Computed values

hybrid DFT (HSE06) gives a random alloy of Mg2Ge0.971C0.029 (Fm-3m) a computed band gap with spin-orbit coupling of 0.46 eV, a least direct gap at the points calculated of 1.70 eV and a computed gap bowing of 0.69 eV.
hybrid DFT (HSE06) gives orthorhombic AuAsTe (Ima2, orthorhombic) a computed band gap with spin-orbit coupling of 0.00 eV.
DFT (r2SCAN) predicts that VRhIr4 (Cmmm) has a computed band gap with spin-orbit coupling of 0.00 eV.
DFT (r2SCAN) gives La3Pt2Zn4 (C2/m) a computed band gap with spin-orbit coupling of 0.00 eV.
DFT (r2SCAN) gives tetragonal Ca-Au-Ga-Al compound Ca$_{2}$Au$_{3}$GaAl$_{4}$ (P$\bar{4}$m2, tetragonal) a computed band gap with spin-orbit coupling of 0.00 eV.
r2SCAN+rVV10 gives monoclinic Y$_{6}$GeBi$_{2}$Te$_{3}$ (C2/m, monoclinic) a computed band gap with spin-orbit coupling of 0.00 eV.
DFT (r2SCAN) gives monoclinic lanthanum cerium actinium nitride (LaCe$_{2}$AcN$_{4}$) (P2/m, monoclinic) a computed band gap with spin-orbit coupling of 0.00 eV.
hybrid DFT (HSE06) predicts that the random-alloy phase of In$_{0.892}$Ga$_{0.108}$P (F$\bar{4}$3m, cubic) has a computed band gap with spin-orbit coupling of 1.49 eV and a computed gap bowing of 0.62 eV.
hybrid DFT (HSE06) gives rhombohedral cobalt rhodium telluride (CoRhTe$_{6}$) (R$\bar{3}$, rhombohedral) a computed band gap with spin-orbit coupling of 0.00 eV.
DFT (r2SCAN) gives Sr2Pd4In3Sn (P-4m2) a computed band gap with spin-orbit coupling of 0.00 eV.
r2SCAN+rVV10 gives monoclinic Y$_{6}$As$_{2}$Te$_{3}$Se (C2/m, monoclinic) a computed band gap with spin-orbit coupling of 0.00 eV.
hybrid DFT (HSE06) predicts that BaZrSb2 (R-3m) has a computed band gap with spin-orbit coupling of 0.00 eV.
DFT (r2SCAN) gives orthorhombic Ca-Ag-Au compound Ca$_{3}$AgAu$_{2}$ (Cmmm, orthorhombic) a computed band gap with spin-orbit coupling of 0.00 eV.
hybrid DFT (HSE06) predicts that triclinic Mg$_{7}$GeMo$_{16}$O$_{56}$ (P1, triclinic) has a computed band gap with spin-orbit coupling of 3.35 eV, a density of 3.36 g/cm³ and an energy above competing phases of 28 meV/atom.
hybrid DFT (HSE06) predicts that Ga23Si2As12P11 (Cm) has a computed band gap with spin-orbit coupling of 1.40 eV, a density of 4.64 g/cm³ and an energy above competing phases of 26 meV/atom.
hybrid DFT (HSE06) gives tetragonal scandium platinum arsenide (ScPt$_{5}$As) (P4/mmm, tetragonal) a computed band gap with spin-orbit coupling of 0.00 eV.
DFT (r2SCAN) predicts that rhombohedral palladium gold silicide (Pd$_{2}$AuSi$_{4}$) (R$\bar{3}$m, rhombohedral) has a computed band gap with spin-orbit coupling of 0.00 eV.
hybrid DFT (HSE06) predicts that rhombohedral rhodium indium tin sulfide (Rh$_{3}$InSnS$_{2}$) (R$\bar{3}$m, rhombohedral) has a computed band gap with spin-orbit coupling of 0.00 eV.
hybrid DFT (HSE06) gives CaTa6C3S6 (C2/m) a computed band gap with spin-orbit coupling of 0.00 eV.
HSE06 (with r2SCAN's spin-orbit coupling added) predicts that monoclinic silver bismuth tungstate (C2/m, monoclinic) (gap: HSE06, wavelength: 589, thickness: 500) has a computed band gap with spin-orbit coupling of 3.42 eV and a computed excess of the least direct gap over the band gap with spin-orbit coupling of 0.13 eV.
DFT (r2SCAN) predicts that orthorhombic La-Ni-Sn compound LaNi$_{6}$Sn$_{6}$ (Immm, orthorhombic) has a computed band gap with spin-orbit coupling of 0.00 eV.
DFT (r2SCAN) gives hexagonal Ba-Ga-Sn compound BaGa$_{2}$Sn$_{3}$ (P6/mmm, hexagonal) a computed band gap with spin-orbit coupling of 0.00 eV.
r2SCAN+rVV10 gives tetragonal lanthanum tin telluride (La$_{4}$SnTe$_{3}$) (I4/mmm, tetragonal) a computed band gap with spin-orbit coupling of 0.00 eV.
DFT (r2SCAN) gives cubic magnesium gold antimonide (MgAuSb) (F$\bar{4}$3m, cubic) a computed band gap with spin-orbit coupling of 0.00 eV.